Calculated properties

At the r²SCAN+rVV10 shifted to the HSE06 gap level, AcBi2K3S6 (#12) shows a refractive index at long wavelengths of 2.50, an electronic permittivity of 6.23, a refractive index at 589 nm of 2.70, a birefringence at long wavelengths of 0.177, a birefringence at 589 nm of 0.238 and a Abbe number of 9.5. According to HSE12s, In3NiPd2 (#164) has an elastic constant C33 of 220.5 GPa, an elastic constant C44 of 28.89 GPa, a Poisson's ratio (Hill average) of 0.373, a longitudinal speed of sound in a polycrystal of 4.189 km/s, a transverse speed of sound in a polycrystal of 1.882 km/s and an elastic Debye temperature of 247.4 K. According to r2SCAN meta-GGA, Zr2Ru3Al (P4/mmm) has a shear modulus of 92.4 GPa, a Young's modulus of 240 GPa, a Poisson ratio of 0.30, a density of 8.86 g/cm³, a hydrostatic bulk modulus of 200 GPa and a universal anisotropy index of 0.44. At the r²SCAN+rVV10 with HSE06 band edges level, Sb vacancy in CuAu-ordered Ga2SbAs (P-4m2) (in the growth that favours it most) (remark: further charges may be stable) shows a formation energy with Fermi level in mid gap of 1.80 eV. At the r2SCAN meta-GGA level, Sc4N2S3 (C2/m) shows an energy above hull of 43 meV/atom, a cohesive energy of 5.99 eV/atom and a density of 3.22 g/cm³. According to PET-OMat-S (machine-learned potential), AlCoZnZr (#216) has a volume of 15.0 Å³ per atom. At the DFT (PBEsol) level, a (001)-oriented Ni2YZn4 surface (#136) (10.1-Å-thick slab) shows a surface energy of 1.59 J/m². According to DFT (PBEsol), a neutral nitrogen monovacancy in InMn7N2 (#123) (40-site supercell) (remark: doubtful) has a density of states within about 0.4 eV of the Fermi level of 0.909 states/eV per atom, a spin polarisation near the Fermi level of -29.16 %, a net spin moment of the cell of 18.46 μB and a largest spin moment on one atom of 2.647 μB. According to r²SCAN with HSE06 band edges, F on O's site in MgZnO2 (P3m1) (site 1a at 0 0 0.61) has a transition level above valence band (+1/0) of 3.46 eV and a transition level below conduction band (+1/0) of 0.08 eV. According to HSE06 hybrid DFT, elpasolite cesium sodium scandium chloride ((001) biaxial strain, ε = +2%) has a density of 2.965 g/cm³, a mean distance to the nearest neighbour of 2.778 Å, a shortest distance from Sc to its first shell of neighbours of 2.487 Å, a longest distance from Sc to its first shell of neighbours of 2.509 Å and a strain normal to the (001) plane of -1.175 %. At the SevenNet-l3i5 (machine-learned potential) level, AuF6Y (#148) (remark: doubtful: it relaxed to a cell whose proportions differ from the given one's by over 8%) shows a formation energy of -2.45 eV per atom. According to r2SCAN meta-GGA, Mo2N2O6Ra3 (#166) has a nearest neighbours (Mo–N) of 1.72 Å, a nearest neighbours (Mo–O) of 1.83 Å, a nearest neighbours (Ra–N) of 2.78 Å and a nearest neighbours (Ra–O) of 2.86 Å. According to r2SCAN meta-GGA, CoHfPtRh (#47) has a mean interband ε2 from 800 to 2500 nm of 19. At the r²SCAN+rVV10 level, As4SiTe7 (#164) shows a magnetic moment of 0.00 μB per atom. At the rVV10 level, GeBrI (C2/m) shows a lowest optical phonon at the zone centre (negative if imaginary) of 41.83 cm⁻¹. According to r2SCAN meta-GGA, CdCuNb8 (#99) has a volume of 17.7 Å³ per atom.